Simulation summary

r2SCAN+rVV10 predicts that Hg4TeSe2S (I-42m, #121) has a transverse contraction ratio of 0.38 and a ρ_calc of 7.90 g/cm³.